Simulation summary

With DFT (r2SCAN), we obtain for Ca2Co2Sn2C (C2/m, no. 12) a stiffness matrix element C44 of 29.1 GPa, a stiffness matrix element C55 of 40.2 GPa, a stiffness matrix element C66 of 45.7 GPa, a stiffness matrix element C15 of 3.3 GPa, a stiffness matrix element C25 of 7.3 GPa and a stiffness matrix element C35 of 5.5 GPa.
With r2SCAN+rVV10, we obtain for SrAs (P-62m, no. 189) (at 600 K) an intragranular κ_lat along the a axis (grain size 100 nm) of 1.8 W/m·K, a lattice thermal conductivity κL of an individual 100 nm crystallite along the b axis of 1.8 W/m·K and a c-axis κph within one 100 nm crystallite of 1.8 W/m·K.
With DFT (r2SCAN), we obtain for Y3CN (Imm2, no. 44) a cell volume per atom of 19.2 Å3/atom.
Calculations on Ag on the In site in AgAuIn2O4 (P-6m2, no. 187) with r2SCAN with HSE06 band edges (remark: further charges may be stable) yield a number of unpaired electrons in the 0 charge state of 2 and a number of unpaired electrons in the -1 charge state of 1.
Calculations on K3ZnF6 (P-1, no. 2) with PET-MAD-S 1.6 (machine-learned potential) yield a lowest optical phonon frequency at Γ (imaginary shown as negative) of 68.01 cm⁻¹.
With r2SCAN + SOC, we obtain for Th2AlH4 (I4/mcm, no. 140) (remark: The undoped crystal's own electrons and holes change the coefficient by 10 μV/K or more up to 10²¹ per cm³ at 300 K, up to 10²¹ at 600 K and up to 10²¹ at 900 K, and the second set's often at heavier doping and lower temperature too. Those values hang on the overlap, and on giving electrons and holes the same relaxation time. r2SCAN can close a real gap. HSE06 gives these bands no gap) an undoped electrical conductivity over relaxation time along the a axis at 300 K of 170 ×10¹⁸ per Ω m s, an undoped electrical conductivity over relaxation time along the a axis at 600 K of 170 ×10¹⁸ per Ω m s, an undoped electrical conductivity over relaxation time along the a axis at 900 K of 170 ×10¹⁸ per Ω m s, a σc/τ (undoped, 300 K) of 300 ×10¹⁸ per Ω m s, a σc/τ (undoped, 600 K) of 290 ×10¹⁸ per Ω m s and a σc/τ (undoped, 900 K) of 290 ×10¹⁸ per Ω m s.
With PET-MAD-S 1.6 (machine-learned potential), we obtain for Au3TaS3Te (R3m, no. 160) a cell volume per atom of 26.4 Å3/atom.
Calculations on GdTbCu2O2Te2 (P4mm) with DFT (r2SCAN) yield an energy offset ΔE to the next same-spin valence band of 0.00 eV.
Calculations on La2ZnNiO6 (C2/m) with r2SCAN+U yield a maximum polar-mode LO frequency ωLO of 660 cm⁻¹.
Calculations on RbSr2USe5 (Immm, no. 71) with r2SCAN+rVV10 yield a formation energy relative to the convex hull of 87 meV atom⁻¹, a cohesive energy (E_coh) of 4.48 eV atom⁻¹, a volumetric mass density of 4.94 g/cc and a ΔEf with SOC of -1.796 eV atom⁻¹.
Calculations on ordered In0.2Al0.8As0.8Sb0.2 (R3m, no. 160) with DFT (r2SCAN) yield a directionally averaged hole effective mass (harmonic mean) of 0.262 m0.
With r2SCAN+rVV10, we obtain for amorphous In88W12 oxide (remark: a learned potential made the glass; this method failed its lab check; its conductivities tend to be low) a thermal conductivity (Allen-Feldman, 600 K) of 0.825 W/m·K.
Calculations on Ti2CP (P63/mmc, no. 194) with DFT (r2SCAN) yield a σ_abs/V for a small spherical nanoparticle in water at λ = 400–700 nm of 11 μm²/μm³ and a σ_abs/V for a small spherical nanoparticle in water at λ = 700–1350 nm of 6.4 μm²/μm³.
With r2SCAN + SOC, we obtain for electrons in ordered CuIn0.5Ga0.5Se2 (I-4, no. 82) (remark: The undoped crystal's own electrons and holes change the coefficient by 10 μV/K or more up to 10¹⁸ per cm³ at 600 K and up to 10¹⁹ at 900 K, and the second set's often at heavier doping and lower temperature too. Those values hang on the gap, and on giving electrons and holes the same relaxation time. r2SCAN usually makes a gap too narrow. HSE06 gives these bands a gap of 1.03 eV) a maximum PF/τ at 300 K of 0.82 ×10¹⁰ W/(m K² s), a maximum PF/τ at 600 K of 2.4 ×10¹⁰ W/(m K² s) and a maximum PF/τ at 900 K of 4.6 ×10¹⁰ W/(m K² s).
Calculations on BaMgAl (I4/mmm, no. 139) with DFT (r2SCAN) yield a magnitude of e²qQ/h at the Mg site of 6.71 MHz, a highest nuclear quadrupole resonance frequency of magnesium of 1.87 MHz, an EFG Vzz (Al) of 0.99 ×10²¹ V/m², an Al-site field-gradient asymmetry parameter of 0.00, a magnitude of e²qQ/h at the Al site of 3.49 MHz and a highest nuclear quadrupole resonance frequency of aluminum of 1.05 MHz.
Calculations on rocksalt ZrC (Fm-3m, no. 225) with DFT (r2SCAN) yield an electron-phonon resistivity at 300 K of 18.0 μΩ cm. When it is measured, the resistivity is 42 μΩ cm (298 K).